* CaPd2Y2 [P4/mbm]: r2SCAN meta-GGA nearest neighbours (Pd–Pd) 2.95 Å, nearest neighbours (Y–Pd) 3.02 Å, nearest neighbours (Ca–Pd) 3.09 Å
* Co2(SO4)3 [P-1]: r2SCAN+U nearest neighbours (S–O) 1.46 Å, nearest neighbours (Co–O) 1.91 Å
* YbCd2 [P63/mmc]: r2SCAN meta-GGA nearest neighbours (Cd–Cd) 2.90 Å, nearest neighbours (Yb–Cd) 3.38 Å
* K3Sb2 [C2/c]: r2SCAN+rVV10 nearest neighbours (Sb–Sb) 2.79 Å, nearest neighbours (K–Sb) 3.52 Å, nearest neighbours (K–K) 3.65 Å
* H2SZr [R3m]: r2SCAN meta-GGA nearest neighbours (Zr–H) 2.02 Å, nearest neighbours (H–H) 2.05 Å, nearest neighbours (H–S) 2.47 Å
* Cu3YZr [Cmcm]: r2SCAN meta-GGA nearest neighbours (Cu–Cu) 2.41 Å, nearest neighbours (Zr–Cu) 2.75 Å, nearest neighbours (Y–Cu) 2.95 Å
* FeNi9Pt2 [P4/mmm]: r2SCAN meta-GGA nearest neighbours (Fe–Ni) 2.47 Å, nearest neighbours (Ni–Ni) 2.47 Å, nearest neighbours (Ni–Pt) 2.54 Å
* AsCsK2S4 [I-42m]: r2SCAN+rVV10 nearest neighbours (As–S) 2.17 Å, nearest neighbours (K–S) 3.06 Å, nearest neighbours (Cs–S) 3.61 Å
* Pd2SnSr2 [Fdd2]: r2SCAN meta-GGA nearest neighbours (Pd–Sn) 2.69 Å, nearest neighbours (Sr–Pd) 3.21 Å
* C2FeGd [Amm2]: r2SCAN meta-GGA nearest neighbours (C–C) 1.41 Å, nearest neighbours (Fe–C) 1.92 Å, nearest neighbours (Gd–C) 2.63 Å
* MnPt9Zn2 [P4/mmm]: r2SCAN meta-GGA nearest neighbours (Pt–Zn) 2.74 Å, nearest neighbours (Pt–Pt) 2.75 Å, nearest neighbours (Mn–Pt) 2.76 Å
* Ni2In-type GaMnPt: r2SCAN meta-GGA nearest neighbours (Pt–Ga) 2.50 Å, nearest neighbours (Mn–Mn) 2.79 Å
* ClISn [Pnma]: r2SCAN+rVV10 nearest neighbours (Sn–Cl) 2.62 Å, nearest neighbours (Sn–I) 3.07 Å
* InMnS3Zr [Cmcm]: r2SCAN meta-GGA nearest neighbours (Mn–S) 2.34 Å, nearest neighbours (Zr–S) 2.61 Å, nearest neighbours (In–S) 3.09 Å
* GaIrSr [C2/m]: r2SCAN meta-GGA nearest neighbours (Ir–Ga) 2.50 Å, nearest neighbours (Sr–Ir) 3.21 Å
* Ga4Pd3Zr2 [Cmce]: r2SCAN meta-GGA nearest neighbours (Pd–Ga) 2.47 Å, nearest neighbours (Zr–Ga) 2.95 Å
* Cu2CdSiSeS3 [Cm]: r2SCAN meta-GGA nearest neighbours (Si–S) 2.15 Å, nearest neighbours (Si–Se) 2.28 Å, nearest neighbours (Cu–S) 2.29 Å, nearest neighbours (Cd–S) 2.55 Å
* BaO3Pd [C2/m]: r2SCAN meta-GGA nearest neighbours (Pd–O) 2.01 Å, nearest neighbours (Ba–O) 2.76 Å
* CuF6Ge [P-1]: r2SCAN meta-GGA nearest neighbours (Ge–F) 1.76 Å, nearest neighbours (Cu–F) 1.93 Å
* LuRbSe4 [P4/nbm]: r2SCAN+rVV10 nearest neighbours (Se–Se) 2.40 Å, nearest neighbours (Lu–Se) 2.92 Å, nearest neighbours (Rb–Se) 3.51 Å
* Cu2Ga4RhSr [R-3m]: r2SCAN meta-GGA nearest neighbours (Cu–Ga) 2.51 Å, nearest neighbours (Rh–Ga) 2.59 Å, nearest neighbours (Sr–Ga) 3.22 Å
* Ta2Nb3Fe [Cmmm]: r2SCAN meta-GGA nearest neighbours (Ta–Fe) 2.68 Å, nearest neighbours (Nb–Nb) 2.72 Å
* YbTl3 [Pm-3m]: r2SCAN meta-GGA nearest neighbours (Yb–Tl) 3.37 Å
* D023-vanadium trialuminide: r2SCAN meta-GGA nearest neighbours (Al–Al) 2.68 Å, nearest neighbours (V–Al) 2.68 Å
* As2BaGa2 [P21/c]: r2SCAN+rVV10 nearest neighbours (Ga–As) 2.50 Å, nearest neighbours (Ga–Ga) 2.50 Å, nearest neighbours (Ba–As) 3.26 Å
* MgCr4S8 [R-3m]: r2SCAN meta-GGA nearest neighbours (Cr–S) 2.39 Å, nearest neighbours (Mg–S) 2.53 Å
* CO3Sc4 [Pm-3m]: r2SCAN meta-GGA nearest neighbours (Sc–C) 2.25 Å, nearest neighbours (Sc–O) 2.25 Å
* BiK2MoO8P [Ibca]: r2SCAN meta-GGA nearest neighbours (P–O) 1.54 Å, nearest neighbours (Mo–O) 1.75 Å, nearest neighbours (Bi–O) 2.36 Å, nearest neighbours (K–O) 2.68 Å
* V5Si3N [P63/mcm]: r2SCAN meta-GGA nearest neighbours (V–N) 2.03 Å, nearest neighbours (V–Si) 2.46 Å
* BaCu2Sb2 [I4/mmm]: r2SCAN meta-GGA nearest neighbours (Cu–Sb) 2.66 Å, nearest neighbours (Ba–Cu) 3.52 Å
* BiCl6NaSr [P-31c]: r2SCAN+rVV10 nearest neighbours (Bi–Cl) 2.72 Å, nearest neighbours (Na–Cl) 2.84 Å, nearest neighbours (Sr–Cl) 2.88 Å
* C9H18N2O4 [P21]: r2SCAN+rVV10 nearest neighbours (H–O) 1.00 Å, nearest neighbours (H–N) 1.02 Å, nearest neighbours (C–H) 1.09 Å, nearest neighbours (C–O) 1.23 Å